DFT results

hybrid DFT (HSE06) gives the N_S defect (site 3 of 7) in a sheet of W5S7Se3 (sublattice concentration 1/14) (remark: doubtful) a total spin moment per cell of 0.000 Bohr magnetons and a maximum site-projected spin moment of 0.000 Bohr magnetons.
DFT (r2SCAN) gives lanthanum gold germanide (LaAu2Ge3) [I4/mmm] a mean imaginary part of the interband dielectric function from 800 to 2500 nm of 35.
r2SCAN+U predicts that Er2Co(SO4)2(TeO3)2 [P-1] has a 24 component of the elastic stiffness tensor in Voigt notation of 1.5 GPa, a 25 component of the elastic stiffness tensor in Voigt notation of -11.4 GPa, a 26 component of the elastic stiffness tensor in Voigt notation of -3.5 GPa, a 34 component of the elastic stiffness tensor in Voigt notation of 9.1 GPa, a 35 component of the elastic stiffness tensor in Voigt notation of -4.1 GPa and a 36 component of the elastic stiffness tensor in Voigt notation of 11.6 GPa.
MACE-MPA-0 (machine-learned potential) predicts that strontium zirconium tin oxide (Sr2ZrSnO6) [Fm-3m] has a volume per atom of 14.3 Å^3/atom.
r2SCAN+rVV10 predicts that P-62m Pt2Ge(10-10) on Fm-3m NdTe(100) has a separation work of 2.20 J/m^2, a shortest interatomic distance across the interface of 2.88 Å and a Φ(Pt2Ge) − Φ(NdTe) of 1.94 eV.
DFT (r2SCAN) gives Sc8RuZn2 intermetallic [C2/m] a bulk modulus of 74 GPa.
r2SCAN with HSE06 band edges gives Pr on Sc's site in MgScGaO4 [Imma] (in the growth that favours it most) a defect formation energy at mid-gap of 2.75 eV.
hybrid DFT (HSE06) gives Gd2NCl3 [Pbcn] an electronic part of the relative permittivity (ε_el) of 3.95, an index of refraction (n) of 1.99, a linear birefringence of 0.087, a R (below E_g) of 0.109 and an α_e of 16.0 Å³ per formula unit.
Boltzmann equation in the hybrid HSE06 predicts that Be2PN3 [Imm2] (temperature: 300) has a direction-averaged lattice thermal conductivity κ_lat at 300 K from the HSE06 phonon BTE of 205.95 W/(m·K), a min. principal κ_L (300 K, BTE, HSE06) of 148.68 W/(m·K), a κ_L anisotropy (max/min) at 300 K from the HSE06 phonon BTE of 2.12, an average phonon linewidth-to-frequency ratio at 300 K from the Boltzmann transport equation with HSE06 of 0.16 % and a relative coherence contribution to the lattice thermal conductivity at 300 K (BTE, HSE06) of 0.13 %.
DFT (r2SCAN) predicts that Co8Ni3 intermetallic [C2/m] has a Co 3d PDOS at E_F (states/eV/Co atom) of 0.68 and a Ni 3d PDOS at E_F (states/eV/Ni atom) of 0.61.
r2SCAN+rVV10 gives chromium tantalum sulfide (CrTa2S6) [C2/m] a 44 component of the elastic stiffness tensor in Voigt notation of 40.2 GPa, a 55 component of the elastic stiffness tensor in Voigt notation of 38.9 GPa, a 66 component of the elastic stiffness tensor in Voigt notation of 30.0 GPa, a 15 component of the elastic stiffness tensor in Voigt notation of 16.2 GPa, a 25 component of the elastic stiffness tensor in Voigt notation of 9.3 GPa and a 35 component of the elastic stiffness tensor in Voigt notation of 31.1 GPa.
DFT (r2SCAN) predicts that calcium iridium silicide (CaIr2Si) [I41/amd] has a volume per atom of 18.1 Å^3/atom.
MACE-MPA-0 (machine-learned potential) gives germanium diselenide (GeSe2) [Pa-3] a frequency of the lowest Γ-point optical mode (negative values denote imaginary frequencies) of 14.20 cm⁻¹.
HSE06+SOC predicts that holes in CdInSbS [R3m] has a Seebeck coefficient α for a doping density of 1e+18/cm³ at 900 K of 8 uV/K, a Seebeck coefficient α for a doping density of 1e+19/cm³ at 900 K of 88 uV/K and a Seebeck coefficient α for a doping density of 1e+20/cm³ at 900 K of 132 uV/K.
DFT (r2SCAN) gives NbNiCuZn intermetallic [P4mm] a reflectance at a wavelength of 450 nm of 43 %, a reflectance at a wavelength of 550 nm of 50 %, a reflectance at a wavelength of 633 nm of 61 % and a reflectance at a wavelength of 650 nm of 62 %.
PBEsol+U+V (U and V by linear response) predicts that sodium copper nickel fluoride (Na2CuNiF6) [P21/c] (element: Ni) has a maximum local magnetic moment (PBEsol+U+V) of 1.72 Bohr magnetons.
DFT (r2SCAN) predicts that Rh2O3(II)-type indium(III) oxide (+1.5% equibiaxial strain in (001)) has an elastic strain energy of 5.155 meV/atom and a direction-averaged in-plane stress σ_ip (positive for tension) of 4.394 GPa.
r2SCAN+rVV10 gives D022 niobium trialuminide a ħω_p,a of 1.55 eV, a plasma frequency along the b axis of 1.55 eV, an unscreened plasma frequency along c of 1.77 eV and a max. eigenvalue of the ω_p tensor of 1.77 eV.
vdW-DF-cx predicts that PdAg2Sn4 intermetallic [C2/m] has a DOS within ~0.2 eV of E_F of 0.378 states/eV per atom.
DFT (r2SCAN) predicts that scandium iron telluride (Sc6FeTe2) [P-62m] has a magnetization M of 0.24 Bohr magnetons per atom.
DFT (r2SCAN) predicts that copper chromium tin selenide (CuCrSnSe4) [Imma] has a bulk modulus of 72 GPa.
DFT (r2SCAN) predicts that Ag2MgSiTe4 [I-4] has a ΔE_f of -0.34 eV atom⁻¹.
DFT (r2SCAN) predicts that B8O [Cm] (remark: signs depend on the cell's orientation) has a linear electrooptic coefficient r33 (ionic term) of 0.01 pm/V, a linear electrooptic coefficient r23 (ionic term) of 0.01 pm/V, a linear electrooptic coefficient r42 (ionic term) of 0.03 pm/V, a linear electrooptic coefficient r62 (ionic term) of 0.05 pm/V, a linear electrooptic coefficient r31 (ionic term) of -0.04 pm/V and a linear electrooptic coefficient r53 (ionic term) of 0.00 pm/V.
DFT (r2SCAN) gives LiRuGa2 intermetallic [Fm-3m] an unscreened Drude plasma energy of 6.72 eV, a lowest-energy plasmon of 3.78 eV, a width of the transparent region above the plasmon frequency of 0.00 eV, a plasmonic quality factor −ε_1/ε_2 at 633 nm of 0.43, a solar absorptance at zero transmittance of 32 % and a visible light transmittance of a 10 nm film of 26 %.
r2SCAN+SOC gives hafnium niobium vanadium nitride (Hf2NbVN4) [P-1] (ordered P-1 structure with 80% unlike-atom pairs) a DOS within ~0.4 eV of E_F of 0.219 states/eV per atom.
r2SCAN+rVV10 predicts that a cubic CoAl(110)/cubic BAs(110) stack has a shortest interatomic distance across the interface of 2.14 Å and an interface dipole Δ of 0.05 eV.
DFT (r2SCAN) gives magnesium tin oxide (Mg6SnO8) [Fm-3m] a bulk-to-shear modulus ratio of 1.38, a longitudinal wave speed c_L of 8.08 km/s, a transverse speed of sound of 4.91 km/s, a Debye velocity of 5.42 km/s, a Debye characteristic temperature of 740 K and a minimum lattice thermal conductivity of 2.1 W/(m·K).
DFT (r2SCAN) gives a (101)-oriented surface of ThNi2B2C [I4/mmm] (top layer Ni, then B) a workfunction of 4.72 eV.
optB88-vdW predicts that NbIrTiAl [F-43m] (remark: not the ground state) has a frequency of the lowest Γ-point optical mode (negative values denote imaginary frequencies) of 135.8 cm⁻¹.
DFT (r2SCAN) gives Cs2HfGe3O9 [P63/m] a highest lattice vibrational frequency of 961 cm⁻¹, a centroid of the phonon DOS of 347 cm⁻¹, a Debye temp. (from avg. phonon frequency) of 667 K, a widest gap in the phonon density of states of 218 cm⁻¹, a zero-point vibrational energy (ZPVE) of 64.6 meV/atom and a specific heat at constant volume at 298 K of 0.356 J g⁻¹ K⁻¹.
DFT (r2SCAN) predicts that a (001)-oriented surface of Sr2OTe [P4/nmm] has a surface ionization energy of 4.51 eV.
DFT (r2SCAN) gives NdCuOTe [P4/nmm] an in-plane electron effective mass m*_ab of 1.1 m_0 and an effective electron mass in the c direction of 0.65 m_0.